{"compound": "Se10I2", "space_group": "C2", "method": "r²SCAN+rVV10", "unit cell volume (24 atoms) [Å³]": 701.8}
{"compound": "manganese(III) arsenate (MnAsO4)", "space_group": "Cmmm", "method": "r²SCAN+U", "unit cell volume (12 atoms) [Å³]": 121.3, "volume per atom [Å³]": 10.11}